DFT (r2SCAN) run on strontium iridium palladium germanide (Sr₂IrPd₃Ge₄) in #115 finished: colour CIELAB (L*) = 82, colour CIELAB (a*) = 1, colour CIELAB (b*) = 12, colour CIELAB (C*) = 12
DFT (r2SCAN) run on copper tin sulfide (CuSn₂S₄) in #227 finished: colour CIELAB (L*) = 60, colour CIELAB (a*) = 1, colour CIELAB (b*) = 0.00, colour CIELAB (C*) = 1
DFT (r2SCAN) run on Zr-Rh compound Zr₅Rh in #123 finished: colour CIELAB (L*) = 81, colour CIELAB (a*) = -1, colour CIELAB (b*) = 6, colour CIELAB (C*) = 6
DFT (r2SCAN) run on Mg-Pd-Ag compound MgPd₁₂Ag₃ in #123 finished: colour CIELAB (L*) = 83, colour CIELAB (a*) = 1, colour CIELAB (b*) = 3, colour CIELAB (C*) = 3
r2SCAN+rVV10 run on tantalum molybdenum antimonide (TaMoSb) in #129 finished: colour CIELAB (L*) = 79, colour CIELAB (a*) = -1, colour CIELAB (b*) = 8, colour CIELAB (C*) = 8
DFT (r2SCAN) run on Y-Au-Zn compound YAu₂Zn₃ in #12 finished: colour CIELAB (L*) = 83, colour CIELAB (a*) = 5, colour CIELAB (b*) = 4, colour CIELAB (C*) = 7
DFT (r2SCAN) run on Y-Sc-Ni-Pt compound YScNiPt in #216 finished: colour CIELAB (L*) = 73, colour CIELAB (a*) = 2, colour CIELAB (b*) = 15, colour CIELAB (C*) = 15
DFT (r2SCAN) run on nickel platinum germanide (NiPtGe₂) in #11 finished: colour CIELAB (L*) = 77, colour CIELAB (a*) = -1, colour CIELAB (b*) = 1, colour CIELAB (C*) = 1
DFT (r2SCAN) run on Ta-Ru-Pt compound Ta₃RuPt₂ in #51 finished: colour CIELAB (L*) = 81, colour CIELAB (a*) = -1, colour CIELAB (b*) = 5, colour CIELAB (C*) = 5
DFT (r2SCAN) run on Ba2AlSn2 in Ibam finished: colour CIELAB (L*) = 69, colour CIELAB (a*) = 0.00, colour CIELAB (b*) = 0.00, colour CIELAB (C*) = 0.00
DFT (r2SCAN) run on Sr-Pd-Ga-Sn compound SrPd₄GaSn₂ in #166 finished: colour CIELAB (L*) = 80, colour CIELAB (a*) = 0.00, colour CIELAB (b*) = 14, colour CIELAB (C*) = 14
DFT (r2SCAN) run on titanium nickel silicide (TiNi₉Si₂) in #123 finished: colour CIELAB (L*) = 83, colour CIELAB (a*) = 2, colour CIELAB (b*) = 2, colour CIELAB (C*) = 3